DFT results

We ran r²SCAN+rVV10 with HSE06 band edges on orthorhombic BaI2 (101) deposited on rhombohedral Al2O3 (01-12) and found that its VBM of BaI2 relative to Al2O3 is 1.65 eV and its CBM of BaI2 relative to Al2O3 is -2.65 eV. When I4/mmm CaO2(001) on F-43m AgI(100) is calculated with r²SCAN+rVV10 with HSE06 band edges, the VBM of CaO2 relative to AgI is -0.572 eV and the CBM of CaO2 relative to AgI is 2.26 eV. We ran r²SCAN+rVV10 with HSE06 band edges on I-42d MgGeAs2(101) on I-42d AgInS2(101), fit 2 (remark: this method missed its lab check) and found that its VBM of MgGeAs2 relative to AgInS2 is 0.68 eV and its CBM of MgGeAs2 relative to AgInS2 is 0.74 eV. We ran r²SCAN+rVV10 with dielectric-dependent hybrid r²SCAN band edges on I-42d AgGaTe2(103) on I-42d AgAlTe2(103), fit 3 (remark: not checked against measurements) and found that its VBM of AgGaTe2 relative to AgAlTe2 is 0.38 eV and its CBM of AgGaTe2 relative to AgAlTe2 is -0.75 eV. When orthorhombic CdP2 (110) deposited on tetragonal CuGaS2 (101) is calculated with r²SCAN+rVV10 with HSE06 band edges, the VBM of CdP2 relative to CuGaS2 is 0.118 eV and the CBM of CdP2 relative to CuGaS2 is 0.0518 eV. We ran r²SCAN+rVV10 with HSE06 band edges on F-43m AlP(110) on R-3 Ba2BiSbO6(10-11) and found that its VBM of AlP relative to Ba2BiSbO6 is -0.378 eV and its CBM of AlP relative to Ba2BiSbO6 is -0.814 eV. We ran r²SCAN+rVV10 with HSE06 band edges on tetragonal ZnF2 (110) deposited on cubic ZnTe (110) and found that its VBM of ZnF2 relative to ZnTe is -4.72 eV and its CBM of ZnF2 relative to ZnTe is -0.60 eV. When tetragonal AgIn5Se8 (001) deposited on tetragonal BaTiO3 (100) is calculated with r²SCAN+rVV10 with HSE06 band edges, the VBM of AgIn5Se8 relative to BaTiO3 is 0.866 eV and the CBM of AgIn5Se8 relative to BaTiO3 is -1.24 eV. When Cmcm Ca3VN3(001) on F-43m AlAs(110) is calculated with r²SCAN+rVV10 with HSE06 band edges, the VBM of Ca3VN3 relative to AlAs is 0.0242 eV and the CBM of Ca3VN3 relative to AlAs is -0.0485 eV. We ran r²SCAN+rVV10 with HSE06 band edges on P63/mmc WS2(0001) on P-3m1 SrZn2P2(0001) and found that its VBM of WS2 relative to SrZn2P2 is -0.601 eV and its CBM of WS2 relative to SrZn2P2 is -0.542 eV. When orthorhombic Sb2Se3 (100) deposited on tetragonal PbTiO3 (100) is calculated with r²SCAN+rVV10 with HSE06 band edges, the VBM of Sb2Se3 relative to PbTiO3 is 0.195 eV and the CBM of Sb2Se3 relative to PbTiO3 is -1.32 eV.